At the hybrid DFT (HSE06) level, rhombohedral TlAsSe2 (space group R3m) shows a conventional cell volume (hexagonal axes, Z = 3) of 312.1 Å³.
According to DFT (r2SCAN), monoclinic LiLa2RuO6 (space group P2_1/c) has a conventional cell volume (Z = 2) of 245.3 Å³.
According to PET-OMat-S (machine-learned potential), orthorhombic In2Ga3BSb6 (space group Pmm2) has a conventional cell volume (12 atoms) of 356.9 Å³.
According to DFT (LDA), cotunnite-type CaH2 (space group Pnma) has a conventional cell volume of 131.3 Å³ and a number of formula units Z of 4.
According to DFT (r2SCAN), orthorhombic YAuZn2 (space group Cmcm) has a conventional cell volume of 300.3 Å³ and a number of atoms in the cell of 16.
According to r2SCAN+rVV10, FeNiP (space group P-62m) has a conventional cell volume (9 atoms) of 98.78 Å³.
According to DFT-PBEsol, NaRbKAs (space group F-43m) has a conventional cell volume (Z = 4) of 526.2 Å³.
According to r2SCAN+rVV10, tetragonal Be2SnSiP4 (space group I-4) has a conventional cell volume of 289.8 Å³, a number of formula units Z of 2 and a volume per atom of 18.11 Å³.
At the DFT (r2SCAN) level, Zr2Al (space group I4/mmm) shows a conventional cell volume (12 atoms) of 255.5 Å³ and a volume per atom of 21.29 Å³.
According to PET-OMAD-S+D3(BJ) (machine-learned potential), WMoTe2Se2 (space group Pm) has a conventional cell volume of 251.7 Å³, a number of formula units Z of 2 and a volume per atom of 20.98 Å³.
According to BLYP+D3, orthorhombic Mg3ZnO4 (space group Pmmm) has a conventional cell volume (8 atoms) of 77.01 Å³.
According to DFT (r2SCAN), hexagonal CrIr5 (space group P-62m) has a conventional cell volume (Z = 1) of 82.53 Å³.
According to MACE-MPA-0 (machine-learned potential), FeRu (space group P4/mmm) has a conventional cell volume of 25.20 Å³ and a number of atoms in the cell of 2.
At the r2SCAN+rVV10 level, RaIn2P2 (space group P63/mmc) shows a conventional cell volume (Z = 2) of 286.7 Å³.
At the DFT (r2SCAN) level, monoclinic HgTiO3 (space group P2_1/c) shows a conventional cell volume of 278.2 Å³ and a number of atoms in the cell of 20.
According to DFT (r2SCAN), hexagonal Ag3PtGa3Ge2 (space group P-62m) has a conventional cell volume (Z = 1) of 159.1 Å³.